First-principles data

Within r²SCAN+rVV10, AcCaPS in R3m, #160 is found to have an enthalpy of formation of -2.02 eV per atom.
Within DFT (LDA), Na3Ba3PBi2 in P-62m (remark: doubtful: it includes the strain energy of another functional's geometry) is found to have an enthalpy of formation of -0.79 eV per atom.
Mo5Ti4 in C2/m, #12 was studied in DFT-r2SCAN, where its enthalpy of formation equals -0.12 eV per atom.
Within r²SCAN+rVV10, Sn4AgSe6 in Cm, #8 is found to have an enthalpy of formation of -0.32 eV per atom.
β-PbO2 was studied in DFT-PBEsol, where its enthalpy of formation equals -0.91 eV per atom. Experimentally, it has a formation enthalpy of -277.4 kJ/mol, or -0.9584 eV/atom (tetragonal, 298 K).
Within MACE-MPA-0 (machine-learned potential), BaPbPtO3 in C2/m is found to have an enthalpy of formation of -1.48 eV per atom.
Within DFT-r2SCAN, InRhCa4 in F-43m, #216 is found to have an enthalpy of formation of -0.38 eV per atom.
Within DFT-PBEsol, Rh6Ca2B in Fm-3m, #225 is found to have an enthalpy of formation of -0.30 eV per atom.
Within DFT-r2SCAN, ordered SrAg2Sn1.5Ge0.5 in P-4m2, #115 is found to have an enthalpy of formation of -0.32 eV per atom.
PtSiSb2 in C2/c, #15 was studied in r²SCAN+rVV10, where its enthalpy of formation equals -0.37 eV per atom.
CrFe4Co in P4/mmm was studied in DFT-r2SCAN, where its enthalpy of formation equals 0.02 eV per atom.
MgLaPd2Si in I-4m2 was studied in DFT-PBEsol, where its enthalpy of formation equals -0.71 eV per atom.
Within DFT-r2SCAN, GaPtEr in Pnma, #62 is found to have an enthalpy of formation of -1.23 eV per atom.
PaRbSe2S in P4/mmm, #123 was studied in r²SCAN+rVV10, where its enthalpy of formation equals -1.66 eV per atom.
Within PBEsol+D3, Ga5AlP4Sb2 in P3m1 is found to have an enthalpy of formation of -0.25 eV per atom.
Within DFT-r2SCAN, SrNbVO6 in P3 is found to have an enthalpy of formation of -2.94 eV per atom.
Within DFT-PBEsol, Pd4Pt3Ge4 in P3m1, #156 is found to have an enthalpy of formation of -0.38 eV per atom.
MoV2Ge in Ama2, #40 was studied in DFT-r2SCAN, where its enthalpy of formation equals -0.38 eV per atom.
Within r²SCAN+rVV10, ScY2Ca3Te6 in C2/m, #12 is found to have an enthalpy of formation of -1.67 eV per atom.
Within optB86b-vdW, Ni5Sn2 in P4/mmm is found to have an enthalpy of formation of -0.12 eV per atom.
Within OFR2, MoV2Se6 in C2/m, #12 (remark: doubtful: it includes the strain energy of another functional's geometry) is found to have an enthalpy of formation of -0.71 eV per atom.
Cs2TeBr4I2 in I4/mmm, #139 was studied in SOGGA11, where its enthalpy of formation equals -0.97 eV per atom.
PtCaBaSi3 in Fmmm, #69 was studied in DFT-r2SCAN, where its enthalpy of formation equals -0.74 eV per atom.
ScKSiSe2S2 in P21, #4 was studied in DFT-HSE06, where its enthalpy of formation equals -1.36 eV per atom.
YCaB2S6 in R-3, #148 was studied in rSCAN (remark: doubtful: it includes the strain energy of another functional's geometry), where its enthalpy of formation equals -1.20 eV per atom.
Within DFT-r2SCAN, Sn2V3Ta3 in R32, #155 is found to have an enthalpy of formation of -0.09 eV per atom.
Within DFT-r2SCAN, YZrCo in P21/m is found to have an enthalpy of formation of -0.05 eV per atom.
Within DFT-r2SCAN, Ta4Hf2C3P3 in C2/c, #15 is found to have an enthalpy of formation of -1.00 eV per atom.
Within MACE-MPA-0 (machine-learned potential), In2Ti3Ta3 in I4mm, #107 is found to have an enthalpy of formation of -0.11 eV per atom.
SnMgSrBa in F-43m, #216 was studied in DFT-r2SCAN, where its enthalpy of formation equals -0.45 eV per atom.
TaMoN2 in Pmm2 (Pmm2 order with 33% unlike pairs) was studied in DFT-PBEsol, where its enthalpy of formation equals -0.91 eV per atom.
Rb7Ga(BF4)Br7 in R3m was studied in r²SCAN+rVV10, where its enthalpy of formation equals -2.20 eV per atom.